With r²SCAN+U and HSE06, we obtain for MoTaO5 (space group C2/c, monoclinic) (remark: has imaginary modes) an electronic permittivity of 5.95, a refractive index of 2.44, a birefringence of 0.454, a reflectance below the gap of 0.175, an electronic polarisability of 12.6 Å³ per formula unit and a highest polar longitudinal frequency of 985 cm-1. With r²SCAN+rVV10, we obtain for Mg3SiPN5 (space group Pna21) a net magnetic moment of 0.00 μB/atom. With r2SCAN, we obtain for Pt2AgF11 (space group I4/mcm, tetragonal) a states at the Fermi level of 0.68 per eV per atom. Calculations on Mo0.25W0.75Te2 on SnS with r²SCAN+rVV10 yield a binding energy of 19.6 meV/Å², a spacing of 3.57 Å and an interface dipole of -0.0436 eV. With r²SCAN+rVV10, we obtain for V3Te2 (space group I4/mmm, tetragonal) a width of the hyperbolic range of photon energy of 0.00 eV, a chroma C* of 2, a lightness L* of 77, a redness a* of 1, a yellowness b* of 2 and a least plasma energy over polarisations of 0.41 eV. Calculations on a substitutional O impurity at the As site (O(As)) in Al3Ba3As5 (space group R-3c, rhombohedral) (site 18e at 0.63 0 0.25, in the growth that favours it most) with r²SCAN+rVV10 with HSE06 band edges yield a formation energy with Fermi level at valence band top (charge +1) of 0.15 eV, a formation energy with Fermi level at valence band top (charge 0) of 1.92 eV and a formation energy with Fermi level at valence band top (charge -1) of 3.12 eV. Calculations on MnMg4Te4Se (space group I-4, tetragonal) with r²SCAN+rVV10 shifted to the HSE06 gap yield an onset of direct absorption at 1 per μm of 3.33 eV, a computed onset above band gap of 0.13 eV, an onset of direct absorption at 10 per μm of 4.08 eV, a direct absorption at 589 nm of 0.00 per μm and an efficiency of an ideal solar cell 0.5 μm thick by direct absorption of 2.3 %. Calculations on Mo2AgAcO8 (space group P-3m1, trigonal) with r²SCAN shifted to the HSE06 gap yield a refractive index at 589 nm (across c) of 1.92 and a refractive index at 589 nm (along c) of 1.95. Calculations on SnSi6C (space group P-42m, tetragonal) with MS2 yield a volume of 18.5 Å³/atom. With r2SCAN, we obtain for NiAuF (space group Pmn21) (remark: without LO-TO splitting) a highest zone-center phonon frequency of 444 cm-1. Calculations on Rb2CaNpTe4 (space group P2/m) with r²SCAN+rVV10 yield an electron density of states mass of 6.0 m_e, an effective density of conduction states at 300 K of 3.7e+20 per cm³, a distance to the next conduction band of its spin of 0.01 eV, a hole mass of 1.0 m_e, a hole density of states mass of 1.7 m_e and an effective density of valence states at 300 K of 5.7e+19 per cm³. Calculations on a substitutional N impurity at the Te site (N(Te)) in Ga4GeSb2Te (space group I-42m, tetragonal) (in the growth that favours it most) with r²SCAN+rVV10 with HSE06 band edges yield a formation energy with Fermi level in mid gap of 2.32 eV. Calculations on the hexagonal ZnO(10-10)/ferroelectric orthorhombic ZrO2(100) interface, coincidence cell 2 with r²SCAN+rVV10 yield a work of separation of 1.47 J/m², a shortest distance across of 1.96 Å and an interface dipole of -0.536 eV. With r2SCAN, we obtain for AlCu4Sr2Si3 (space group P-4m2, tetragonal) a wavelength (dip in reflectance) of 440 nm and a reflectance (dip in reflectance) of 35 %. With r²SCAN+rVV10, we obtain for Bi2Sr2Ba2O (space group I4/mmm, tetragonal) a formation energy of -1.78 eV/atom. With HSE06 + spin-orbit coupling, we obtain for positive charge carriers (holes) in Al4CdP4Se (space group R3m, rhombohedral) a highest power factor over relaxation time (with a coefficient of at least 100 microvolt per K, 300 K) of 2.7 ×10¹⁰ W/(m K² s) and a highest power factor over relaxation time (with a coefficient of at least 100 microvolt per K, 600 K) of 12 ×10¹⁰ W/(m K² s).